chalcopyrite MgSnAs2 (space group I-42d, tetragonal) / r²SCAN / per-axis u_rms of Mg at T = 0 K: 6.1 pm / per-axis u_rms of Mg at T = 300 K: 12.0 pm / per-axis u_rms of As at T = 0 K: 4.4 pm / per-axis u_rms of As at T = 300 K: 10.5 pm / per-axis u_rms of Sn at T = 0 K: 3.9 pm / per-axis u_rms of Sn at T = 300 K: 10.2 pm
AgCu3In4Te8 (space group P1, triclinic) / r²SCAN / per-axis u_rms of Cu at T = 0 K: 5.3 pm / per-axis u_rms of Cu at T = 300 K: 13.7 pm / per-axis u_rms of Ag at T = 0 K: 5.2 pm / per-axis u_rms of Ag at T = 300 K: 16.2 pm / per-axis u_rms of In at T = 0 K: 4.3 pm / per-axis u_rms of In at T = 300 K: 12.3 pm
Ag3Cu3P2S8 (space group P1, triclinic) / r²SCAN / per-axis u_rms of Ag at T = 0 K: 5.4 pm / per-axis u_rms of Ag at T = 300 K: 16.4 pm
ilmenite-type CuVO3 (space group R-3) / r²SCAN / per-axis u_rms of O at T = 0 K: 5.5 pm / per-axis u_rms of O at T = 300 K: 8.2 pm / per-axis u_rms of V at T = 0 K: 3.8 pm / per-axis u_rms of V at T = 300 K: 7.0 pm / per-axis u_rms of Cu at T = 0 K: 4.5 pm / per-axis u_rms of Cu at T = 300 K: 9.0 pm
MgZn2N2 (space group P-3m1, trigonal) / r²SCAN / per-axis u_rms of N at T = 0 K: 5.7 pm / per-axis u_rms of N at T = 300 K: 8.3 pm / per-axis u_rms of Mg at T = 0 K: 5.8 pm / per-axis u_rms of Mg at T = 300 K: 10.0 pm / per-axis u_rms of Zn at T = 0 K: 4.4 pm / per-axis u_rms of Zn at T = 300 K: 9.1 pm
Zn8TeSe7 (space group F-43m) / r²SCAN / per-axis u_rms of Zn at T = 0 K: 4.9 pm / per-axis u_rms of Zn at T = 300 K: 11.2 pm / per-axis u_rms of Se at T = 0 K: 4.2 pm / per-axis u_rms of Se at T = 300 K: 9.5 pm / per-axis u_rms of Te at T = 0 K: 3.8 pm / per-axis u_rms of Te at T = 300 K: 9.6 pm
2H-MoSeS (space group P63mc) / r²SCAN / per-axis u_rms of S at T = 0 K: 4.5 pm / per-axis u_rms of S at T = 300 K: 7.5 pm / per-axis u_rms of Se at T = 0 K: 3.7 pm / per-axis u_rms of Se at T = 300 K: 7.3 pm / per-axis u_rms of Mo at T = 0 K: 3.2 pm / per-axis u_rms of Mo at T = 300 K: 6.4 pm